DFT results

With r2SCAN meta-GGA, we obtain for Mg1 Y1 Zn5 (space group Pnma, orthorhombic) an E_above_hull of 0.0 meV per atom, a cohesive energy Ec of 2.20 eV atom⁻¹, a Fermi-level density of states of 0.34 per eV per atom, an unrenormalized Sommerfeld coefficient γ0 of 5.60 mJ/(mol K²) and a density of 6.16 g cm⁻³.

Calculations on Bi1 Rb2 Sn1 (space group Pbcm, orthorhombic) with r2SCAN+rVV10 yield an E_above_hull of 0.0 meV per atom, a cohesive energy Ec of 2.38 eV atom⁻¹, a Fermi-level density of states of 0.20 per eV per atom, an unrenormalized Sommerfeld coefficient γ0 of 1.84 mJ/(mol K²), a density of 5.20 g cm⁻³ and a ΔEf with SOC of -0.455 eV atom⁻¹.

With r2SCAN meta-GGA, we obtain for Ga1 Ir1 Ru1 Y2 (space group Imm2, orthorhombic) an E_above_hull of 0.0 meV per atom, a cohesive energy Ec of 5.63 eV atom⁻¹, a Fermi-level density of states of 0.52 per eV per atom, an unrenormalized Sommerfeld coefficient γ0 of 6.10 mJ/(mol K²), a density of 8.98 g cm⁻³ and a ΔEf with SOC of -0.728 eV atom⁻¹.

With r2SCAN meta-GGA, we obtain for Au1 Mg2 Pt1 Sc2 Zn2 (space group P-4m2, tetragonal) an E_above_hull of 28 meV per atom, a cohesive energy Ec of 3.60 eV atom⁻¹, a Fermi-level density of states of 0.50 per eV per atom, an unrenormalized Sommerfeld coefficient γ0 of 9.44 mJ/(mol K²), a density of 7.89 g cm⁻³ and a ΔEf with SOC of -0.666 eV atom⁻¹.

Calculations on Sc2Pt3Al5 (space group Cmc21) with r2SCAN meta-GGA yield an E_above_hull of 29 meV per atom, a cohesive energy Ec of 5.37 eV atom⁻¹, a Fermi-level density of states of 0.42 per eV per atom, an unrenormalized Sommerfeld coefficient γ0 of 9.9 mJ/(mol K²), a density of 7.97 g cm⁻³ and a ΔEf with SOC of -1.060 eV atom⁻¹.

Calculations on Eu1 Lu2 Po4 (space group P2/m, monoclinic) with r2SCAN+rVV10 yield an E_above_hull of 18 meV per atom, a cohesive energy Ec of 4.37 eV atom⁻¹, a Fermi-level density of states of 0.05 per eV per atom, an unrenormalized Sommerfeld coefficient γ0 of 0.91 mJ/(mol K²), a density of 8.72 g cm⁻³ and a ΔEf with SOC of -1.202 eV atom⁻¹.

With r2SCAN meta-GGA, we obtain for Co1 Cu1 Ir1 Si1 (space group F-43m, cubic) an E_above_hull of 89 meV per atom, a cohesive energy Ec of 5.38 eV atom⁻¹, a Fermi-level density of states of 0.27 per eV per atom, an unrenormalized Sommerfeld coefficient γ0 of 2.52 mJ/(mol K²), a density of 11.91 g cm⁻³ and a ΔEf with SOC of -0.267 eV atom⁻¹.

Calculations on Ba2 Sr1 Zn3 (space group P4/mmm, tetragonal) with r2SCAN meta-GGA yield an E_above_hull of 42 meV per atom, a cohesive energy Ec of 1.87 eV atom⁻¹, a Fermi-level density of states of 0.68 per eV per atom, an unrenormalized Sommerfeld coefficient γ0 of 9.60 mJ/(mol K²) and a density of 4.80 g cm⁻³.